With r2SCAN with HSE06 band edges, we obtain for the point defect Srᵢ in SrCu₂O₂ [#141] (remark: further charges may be stable) a unpaired electrons (charge +2) of 0.00, a unpaired electrons (charge +1) of 1 and a unpaired electrons (charge 0) of 0.00. With r2SCAN+rVV10 with HSE06 band edges, we obtain for the point defect Sn_Zn in BaZnSnS₄ [#43] (Wyckoff site 16b, x = 0.11, y = 0.12, z = 0.75) (remark: further charges may be stable) a unpaired electrons (charge +2) of 0.00, a unpaired electrons (charge +1) of 1 and a unpaired electrons (charge 0) of 0.00. With r2SCAN+rVV10 with HSE06 band edges, we obtain for the point defect Si_Al in AgCdAlTe₃ [#8] a unpaired electrons (charge +1) of 0.00, a unpaired electrons (charge 0) of 1 and a unpaired electrons (charge -1) of 0.00. Calculations on interstitial H in LaSb3O9 [Cmcm] with r2SCAN with HSE06 band edges (remark: further charges may be stable) yield a unpaired electrons (charge +1) of 0.00 and a unpaired electrons (charge 0) of 1. With r2SCAN with HSE06 band edges, we obtain for K on Bi's site in KBi4F13 [I-4] (remark: further charges may be stable) a unpaired electrons (charge -1) of 1 and a unpaired electrons (charge -2) of 0.00. Calculations on the point defect Al_Te in chalcopyrite silver aluminium telluride with r2SCAN+rVV10 with HSE06 band edges yield a unpaired electrons (charge +1) of 0.00, a unpaired electrons (charge 0) of 1, a unpaired electrons (charge -1) of 0.00 and a unpaired electrons (charge -2) of 1. With r2SCAN with HSE06 band edges, we obtain for the point defect V_Se in Mg₂SiSe₄ [#62] (crystallographic site 8d, x/a = 0.17, y/b = 0.52, z/c = 0.25) (remark: further charges may be stable) a unpaired electrons (charge +2) of 0.00, a unpaired electrons (charge +1) of 1 and a unpaired electrons (charge 0) of 0.00. With r2SCAN+rVV10 with HSE06 band edges, we obtain for Li vacancy in NaLi2CuBr4 [I-42m] (remark: further charges may be stable) a unpaired electrons (charge 0) of 1 and a unpaired electrons (charge -1) of 0.00. Calculations on the point defect Si_B in MgCoBO₄ [#62] with r2SCAN with HSE06 band edges yield a unpaired electrons (charge +1) of 0.00 and a unpaired electrons (charge 0) of 1. Calculations on interstitial H in MgMoTeO6 [P21212] with r2SCAN+rVV10 with HSE06 band edges yield a unpaired electrons (charge +1) of 0.00 and a unpaired electrons (charge 0) of 1. Calculations on the point defect Hfᵢ in Ba₂HfO₄ [#139] with r2SCAN with HSE06 band edges (remark: further charges may be stable) yield a unpaired electrons (charge +4) of 0.00, a unpaired electrons (charge +2) of 0.00 and a unpaired electrons (charge +1) of 1. With r2SCAN+rVV10 with HSE06 band edges, we obtain for N on Te's site in Ba5SnTe6 [C2/m] (site 4i at 0.26 0 0.74) (remark: further charges may be stable) a unpaired electrons (charge +3) of 0.00, a unpaired electrons (charge 0) of 1 and a unpaired electrons (charge -1) of 0.00. Calculations on the point defect V_O in Li₄WO₅ [#2] (Wyckoff position 2i (0.28, 0.01, 0.25)) with r2SCAN with HSE06 band edges (remark: further charges may be stable) yield a unpaired electrons (charge +2) of 0.00, a unpaired electrons (charge +1) of 1 and a unpaired electrons (charge 0) of 0.00. With r2SCAN with HSE06 band edges, we obtain for the point defect Sr_Ag in Ag₆Mo₁₀O₃₃ [#2] (Wyckoff position 2i (0.16, 0.48, 0.21)) (remark: further charges may be stable) a unpaired electrons (charge +1) of 0.00 and a unpaired electrons (charge 0) of 1. With r2SCAN with HSE06 band edges, we obtain for the point defect Mn_Zn in ordered Rb₀.₅Na₀.₅ZnP [#164] a unpaired electrons (charge 0) of 5. With r2SCAN with HSE06 band edges, we obtain for N on O's site in SrTiO3 [P4mm] (site 1b at 0.5 0.5 0.02) (remark: further charges may be stable; By its imaginary polar vibration the perfect crystal would distort at 0 K, and these numbers are for the undistorted form) a unpaired electrons (charge +3) of 2, a unpaired electrons (charge +2) of 1 and a unpaired electrons (charge -1) of 0.00. With r2SCAN+rVV10 with HSE06 band edges, we obtain for the point defect Ptᵢ in platinum(IV) sulfide [#166] a unpaired electrons (charge +1) of 1, a unpaired electrons (charge 0) of 0.00, a unpaired electrons (charge -1) of 1 and a unpaired electrons (charge -2) of 0.00. Calculations on the point defect V_Si in Cu₂CdSiTeSe₃ [#8] with r2SCAN with HSE06 band edges yield a unpaired electrons (charge +2) of 0.00, a unpaired electrons (charge 0) of 0.00, a unpaired electrons (charge -1) of 1 and a unpaired electrons (charge -2) of 2. Calculations on the point defect Si_Al in ZnAlAsSe [#160] with r2SCAN with HSE06 band edges (remark: further charges may be stable) yield a unpaired electrons (charge +1) of 0.00 and a unpaired electrons (charge 0) of 1. With r2SCAN with HSE06 band edges, we obtain for the point defect V_O in baddeleyite titania (4e site (0.44, 0.18, 0.65)) (remark: further charges may be stable) a unpaired electrons (charge +2) of 0.00 and a unpaired electrons (charge +1) of 1. With r2SCAN with HSE06 band edges, we obtain for the point defect Al_Ge in α-germanium(IV) nitride (6c site (0.09, 0.83, 0.3)) a unpaired electrons (charge 0) of 1 and a unpaired electrons (charge -1) of 0.00. Calculations on the point defect Sr_Ag in AgCu₂NbSe₄ [#111] with r2SCAN+rVV10 with HSE06 band edges yield a unpaired electrons (charge +1) of 0.00 and a unpaired electrons (charge 0) of 1. Calculations on the point defect La_Ba in Ba₃Lu₄O₉ [#155] (Wyckoff site 3a, x = 0, y = 0, z = 0) with r2SCAN with HSE06 band edges (remark: The perfect crystal gains by a distortion that a defect or a carrier set off in another calculation, so it is probably unstable at 0 K, and these numbers are for the undistorted form) yield a unpaired electrons (charge +1) of 0.00 and a unpaired electrons (charge 0) of 1. Calculations on N on O's site in Ba2InSbO6 [Fm-3m] with r2SCAN with HSE06 band edges yield a unpaired electrons (charge +1) of 2, a unpaired electrons (charge 0) of 1 and a unpaired electrons (charge -1) of 0.00.